Simulation summary

Task: estimate the r²SCAN result for cubic rubidium tungsten oxide (RbWO3) (Pm-3m).
Answer: density 8.44 g/cm^3, signed distance to the hull of all other phases (positive above) 83 meV per atom, atomization energy per atom 5.67 eV per atom and DOS at the Fermi level 0.20 per eV per atom

Q: What does r²SCAN+rVV10 give for hexagonal potassium copper selenide (KCuSe) (P63/mmc)?
A: The density is 4.27 g/cm^3, the signed distance to the hull of all other phases (positive above) is 11 meV per atom and the atomization energy per atom is 3.39 eV per atom.

Q: What does r²SCAN+rVV10 give for monoclinic K-Mg-Pb-Bi compound K3Mg2PbBi3 (P2/c)?
A: The density is 5.22 g/cm^3, the signed distance to the hull of all other phases (positive above) is 41 meV per atom and the atomization energy per atom is 2.40 eV per atom.

Q: What does r²SCAN give for BPN2 (P21)?
A: The density is 3.08 g/cm^3, the signed distance to the hull of all other phases (positive above) is 212 meV per atom and the atomization energy per atom is 5.43 eV per atom.

Task: estimate the PBE result for tetragonal Mg-Hg compound Mg3Hg2 (P4/mbm).
Answer: density 6.99 g/cm^3, signed distance to the hull of all other phases (positive above) 23 meV per atom, atomization energy per atom 1.16 eV per atom and DOS at the Fermi level 0.34 per eV per atom

Q: What does r²SCAN give for α-Cs3Sb2Cl9 (P-3m1)?
A: The density is 3.37 g/cm^3 and the atomization energy per atom is 2.99 eV per atom.

Q: What does PBE give for Sr2MgReO6 (C2/m)?
A: The density is 6.35 g/cm^3, the signed distance to the hull of all other phases (positive above) is -23 meV per atom, the atomization energy per atom is 5.60 eV per atom and the DOS at the Fermi level is 0.38 per eV per atom.

Q: What does PBEsol give for rhombohedral CuPSe3 (R-3)?
A: The density is 5.18 g/cm^3 and the DOS at the Fermi level is 0.69 per eV per atom.

Task: estimate the r²SCAN result for cubic hafnium zirconium hydride (HfZrH6) (Pm-3).
Answer: density 8.19 g/cm^3, signed distance to the hull of all other phases (positive above) 82 meV per atom, atomization energy per atom 3.61 eV per atom and DOS at the Fermi level 0.20 per eV per atom

Q: What does r²SCAN give for orthorhombic lithium chromium oxide (LiCr2O4) (Pmc21)?
A: The density is 4.39 g/cm^3, the signed distance to the hull of all other phases (positive above) is 3 meV per atom, the atomization energy per atom is 5.18 eV per atom and the DOS at the Fermi level is 0.16 per eV per atom.

Task: estimate the r²SCAN+rVV10 result for rhombohedral barium silver telluride (Ba2Ag2Te3) (R-3m).
Answer: density 6.07 g/cm^3, signed distance to the hull of all other phases (positive above) 30 meV per atom and atomization energy per atom 3.84 eV per atom

Q: What does PBEsol give for Nb2ZnN (P63/mmc)?
A: The density is 7.91 g/cm^3 and the DOS at the Fermi level is 0.53 per eV per atom.

Q: What does r²SCAN+rVV10 give for NbBr5 (P-1)?
A: The density is 4.45 g/cm^3, the signed distance to the hull of all other phases (positive above) is -106 meV per atom and the atomization energy per atom is 3.37 eV per atom.
In experiments on NbBr5 (phase not stated), the density is 4.36 g/cm³.

Q: What does r²SCAN give for rhombohedral cadmium chromium fluoride (CdCrF6) (R-3)?
A: The density is 4.34 g/cm^3, the signed distance to the hull of all other phases (positive above) is -38 meV per atom and the atomization energy per atom is 3.89 eV per atom.

Q: What does PBE give for orthorhombic rubidium gadolinium sulfide (Rb5GdS4) (Pmmn)?
A: The density is 2.89 g/cm^3, the signed distance to the hull of all other phases (positive above) is 29 meV per atom and the atomization energy per atom is 3.31 eV per atom.

Q: What does r²SCAN give for monoclinic copper bromide (CuBr2) (C2/m)?
A: The density is 4.53 g/cm^3 and the atomization energy per atom is 2.63 eV per atom.
Experiment gives it a density of 4.77 g/cm³ (monoclinic, 298 K) and a cohesive energy of 169 kcal/mol (298 K).

Task: estimate the r²SCAN result for tetragonal thorium titanium oxide (ThTiO4) (I41/a).
Answer: density 7.27 g/cm^3, signed distance to the hull of all other phases (positive above) 17 meV per atom and atomization energy per atom 7.39 eV per atom

Task: estimate the r²SCAN result for tetragonal zinc cobalt tin selenide (ZnCoSnSe4) (I-42m).
Answer: density 5.26 g/cm^3, signed distance to the hull of all other phases (positive above) 26 meV per atom and atomization energy per atom 3.29 eV per atom

Task: estimate the r²SCAN+rVV10 result for monoclinic Zn2(NO3)Cl3 (C2).
Answer: density 2.89 g/cm^3 and atomization energy per atom 3.30 eV per atom

Task: estimate the r²SCAN result for hexagonal magnesium aluminum boride (MgAlB4) (P6/mmm).
Answer: density 2.94 g/cm^3, signed distance to the hull of all other phases (positive above) -30 meV per atom, atomization energy per atom 5.19 eV per atom and DOS at the Fermi level 0.11 per eV per atom

Task: estimate the r²SCAN result for TiRh3 (Pm-3m).
Answer: density 10.58 g/cm^3 and DOS at the Fermi level 0.82 per eV per atom
Experiment gives TiRh3 (Pm-3m) a density of 10.51 g/cm³.

Task: estimate the r²SCAN result for cubic potassium silver hafnium sulfide (KAg3HfS4) (P-43m).
Answer: density 4.52 g/cm^3 and atomization energy per atom 4.00 eV per atom

Q: What does r²SCAN give for tetragonal lanthanum nickel germanide (LaNi2Ge2) (I4/mmm)?
A: The density is 7.70 g/cm^3, the signed distance to the hull of all other phases (positive above) is -26 meV per atom, the atomization energy per atom is 4.90 eV per atom and the DOS at the Fermi level is 0.79 per eV per atom.

Q: What does r²SCAN+rVV10 give for orthorhombic SeO2 (Pmc21)?
A: The density is 3.96 g/cm^3, the signed distance to the hull of all other phases (positive above) is 51 meV per atom and the atomization energy per atom is 3.50 eV per atom.
Experimentally, SeO2 (selenolite, tetragonal, P42/mbc) has a density of 4.161 g/cm³ (299 K, X-ray diffraction).

Task: estimate the r²SCAN result for cubic Li-Ti-Co compound LiTiCo2 (Fm-3m).
Answer: density 6.15 g/cm^3, signed distance to the hull of all other phases (positive above) 265 meV per atom, atomization energy per atom 3.87 eV per atom and DOS at the Fermi level 0.80 per eV per atom

Task: estimate the r²SCAN result for tetragonal yttrium cobalt silicide (YCoSi3) (I4mm).
Answer: density 4.98 g/cm^3, atomization energy per atom 5.19 eV per atom and DOS at the Fermi level 0.282 per eV per atom

Q: What does r²SCAN+rVV10 give for tetragonal Gd4BiO4Br (P42/mmc)?
A: The density is 8.30 g/cm^3, the atomization energy per atom is 6.34 eV per atom and the DOS at the Fermi level is 0.113 per eV per atom.

Q: What does r²SCAN+rVV10 give for monoclinic thallium indium molybdenum oxide (Tl3InMo2O8) (C2)?
A: The density is 6.67 g/cm^3, the signed distance to the hull of all other phases (positive above) is 83 meV per atom and the atomization energy per atom is 4.83 eV per atom.

Task: estimate the r²SCAN+rVV10 result for KCuO2 (Cmcm).
Answer: density 3.34 g/cm^3, signed distance to the hull of all other phases (positive above) -66 meV per atom and atomization energy per atom 3.87 eV per atom

Task: estimate the r²SCAN+rVV10 result for rhombohedral calcium tin telluride (CaSnTe2) (R-3m).
Answer: density 5.29 g/cm^3, signed distance to the hull of all other phases (positive above) 51 meV per atom and atomization energy per atom 3.70 eV per atom

Q: What does r²SCAN+U+rVV10 give for monoclinic chromium vanadium iodide (CrV2I6) (C2/m)?
A: The density is 5.13 g/cm^3 and the signed distance to the hull of all other phases (positive above) is 11 meV per atom.

Task: estimate the r²SCAN+rVV10 result for monoclinic LaBSe3 (P21/c).
Answer: density 5.37 g/cm^3, signed distance to the hull of all other phases (positive above) 9 meV per atom and atomization energy per atom 5.00 eV per atom